Computed values

r2SCANh gives CuAl2PN4 (space group I-42m) an atomic volume of 9.9 Å3/atom.
HSE12s predicts that SnGe5C2 (space group Cmm2) (at 4 GPa) has a calculated bandgap energy of 0.00 eV.
HSE06 hybrid DFT gives RbCdP (space group P6$_3$/mmc) (in the KCdP lattice) a calculated bandgap energy of 1.18 eV.
In the lab, K (Im-3m) shows a mean surface energy of 0.12 J/m². r2SCAN meta-GGA predicts that the (321) surface of K (space group Im-3m) has a specific surface energy of 0.13 J/m².
r2SCAN+rVV10 shifted to the HSE06 gap predicts that K$_4$NdEr$_3$Se$_8$ (space group R$\bar{3}$m) (remark: 4f levels left out) has a calculated absorption onset relative to the band gap of 0.71 eV, a direct absorption onset at α = 10 μm⁻¹ of 3.55 eV, a direct absorption coefficient at 589 nm of 0.00 per μm and an ideal solar cell efficiency η (thickness L = 0.5 μm, direct absorption) of 2.6 %.
r2SCAN meta-GGA gives Nb$_{14}$RuPt (space group Cmmm) an EFG V$_{zz}$ (Ru) of 13.0 ×10²¹ V/m², a η$_Q$(Ru) of 0.33, an absolute value of the nuclear quadrupole coupling constant of ruthenium of 145 MHz and a Ru NQR frequency ν$_{NQR}$ (highest line) of 42.5 MHz.
r2SCAN meta-GGA gives PdGa5 on AlN(000-1) an interfacial energy γ of 1.57 J/m².
r2SCAN+U predicts that KCe$_2$Br$_6$ (space group C2/m) has a Ce local moment of 1.40 μ_B.
r2SCAN meta-GGA gives NiPd$_2$Zn$_3$ (space group P4/mmm) a ⟨q$_{Bader}$⟩(Ni) of -0.25 e, a ⟨q$_{Bader}$⟩(Pd) of -0.46 e and a ⟨q$_{Bader}$⟩(Zn) of 0.39 e.
full matrix elements in PBEsol, on HSE06's bands gives ordered Mg$_{0.2}$Cd$_{0.8}$S (space group I$\bar{4}$) a μ$_n$ computed using full matrix elements of 310 cm2/V·s.
r2SCAN+rVV10 predicts that a self-trapped hole in MgHgZn2Se4 (space group I-42m) (remark: no self-trapped carrier was found) has a stabilisation energy of the self-trapped state of 0.00 eV.
r2SCAN, from the Fermi surface gives Ti3Re2NiCu3 (space group I4mm) a mean plasma frequency of 2.98 eV.
r2SCAN meta-GGA gives Cs4PdGe2O7 (space group P-1) an E$_{hull}$ of 0.0 meV per atom, a cohesive energy (E$_{coh}$) of 4.17 eV per atom and a ρ$_{calc}$ of 4.73 g/cm^3.
r2SCAN+rVV10 with HSE06 band edges gives Cl on S's site in SrSbS2F (space group P-1) (site 2i at 0.22 0.96 0.19) (remark: further charges may be stable) a (1+/1-) level relative to the valence band maximum of 1.92 eV.
r2SCAN meta-GGA gives Ti2NbGe6 (space group C222) a n(Ti 3d) per atom summed over filled states of 3.0, a titanium 3d band centre (filled states only, Fermi level at zero) of -1.64 eV, a n(Nb 4d) per atom summed over filled states of 4.5, a niobium 4d band centre (filled states only, Fermi level at zero) of -2.38 eV, a n(Ge 4s) per atom summed over filled states of 1.4 and a germanium 4s band centre (filled states only, Fermi level at zero) of -8.42 eV.
r2SCAN meta-GGA predicts that ZnSnTeO$_6$ (space group P4$_2$nm) has an incompressibility of 189 GPa.
Experimentally, LiZnSb (P63mc) has a density of 5.222 g/cm³ (GaGeLi type). r2SCAN meta-GGA gives LiGaGe-type LiZnSb an E$_{hull}$ of 0.0 meV per atom, a cohesive energy (E$_{coh}$) of 2.32 eV per atom, a ρ$_{calc}$ of 5.31 g/cm^3 and a SOC-corrected formation energy of -0.451 eV per atom.
r2SCAN0 predicts that BaTa$_2$Se$_2$S$_4$ (space group Cm) (at 0.5 gigapascals) has a calculated bandgap energy of 2.59 eV.
r2SCAN meta-GGA predicts that the 193Ir Mössbauer spectrum of MnCoIr$_6$ (space group P4/mmm) has a mean IS (vs. metallic Ir) of 0.46 mm/s.
HSE06 + spin-orbit coupling predicts that Sr$_3$SnSe$_4$ (space group Pmm2) has a thermopower of the undoped material at 600 K assuming DOS-proportional scattering of -224 uV/K and a thermopower of the undoped material at 900 K assuming DOS-proportional scattering of -198 uV/K.
r2SCAN+U predicts that Na$_2$LiCrF$_6$ (space group P2$_1$/c) has an E$_{hull}$ of 2 meV per atom and a ρ$_{calc}$ of 3.33 g/cm^3.
r2SCAN+rVV10 shifted to the HSE06 gap gives P$_2$Se (space group P2$_1$/m) a n (E ∥ b, λ = 589 nm) of 3.20, a n(589 nm) at 37° from c of 3.57 and a refractive index at 589 nm for light polarized at 20° to a of 4.30.
r2SCAN meta-GGA gives Ca$_2$YN$_2$ (space group C2/m) an atomic volume of 20.0 Å3/atom.
r2SCAN+rVV10 predicts that Li2SnS3 (space group C2/c) has a net magnetization of 0.00 μB/atom.